DFT results

monoclinic Zr₂Zn₂Ga (space group C2/m, No. 12)
functional: r2SCAN
absorption of a small sphere in water (400 to 700 nm): 16 μm²/μm³
absorption of a small sphere in water (700 to 1350 nm): 6.0 μm²/μm³